Calculated properties

Calculations on HfZrCN [P-6m2] with PBEsol yield an energy of formation of -1.31 eV per atom.

With r2SCAN, we obtain for the Zr-Mo-Al compound Zr2MoAl3 [P6_3/mmc] an energy of formation of -0.46 eV per atom.

Calculations on rubidium vanadium fluoride (Rb3VF6) [P-1] with r²SCAN+U yield an energy of formation of -3.15 eV per atom.

Calculations on niobium molybdenum carbide (Nb3Mo2C) [Cmcm] with r2SCAN yield an energy of formation of -0.13 eV per atom.

With r²SCAN+U, we obtain for calcium cobalt fluoride (CaCoF5) [Cm] an energy of formation of -3.00 eV per atom.

Experimentally, RbH2PO4 (I-42d) has a formation enthalpy of -1562.9 kJ/mol (298 K). With optB86b-vdW, we obtain for tetragonal rubidium dihydrogen phosphate an energy of formation of -1.90 eV per atom.

Calculations on lithium magnesium cadmium phosphide (Li2MgCdP2) [P-4m2] with BLYP (remark: doubtful: it includes the strain energy of another functional's geometry) yield an energy of formation of -0.71 eV per atom.

Calculations on sodium uranyl tricarbonate (Na4UO2(CO3)3) [Cc] with r2SCAN yield an energy of formation of -2.16 eV per atom.

Calculations on C30H24CuN6O10S2 [P-1] with r²SCAN+rVV10 yield an energy of formation of -0.19 eV per atom.

With r2SCAN, we obtain for the Y-Mn-Sn compound Y2MnSn2 [C2/m] an energy of formation of -0.69 eV per atom.

With r2SCAN, we obtain for Zr2Co2Ni [Immm] an energy of formation of -0.21 eV per atom.

Calculations on yttrium copper fluoride (YCuF6) [R-3m] with r2SCAN yield an energy of formation of -2.92 eV per atom.

With PBEsol, we obtain for In2Si2S3O3 [P1] an energy of formation of -1.23 eV per atom.

Calculations on PbScInCl6 [P312] with r²SCAN+rVV10 yield an energy of formation of -1.78 eV per atom.

With LDA, we obtain for Mg2SnGeO6 [Amm2] (2 + 2 superlattice) (remark: doubtful: it includes the strain energy of another functional's geometry) an energy of formation of -2.30 eV per atom.

With LDA, we obtain for LiAgSO4 [I-4] (remark: doubtful: it includes the strain energy of another functional's geometry) an energy of formation of -1.64 eV per atom.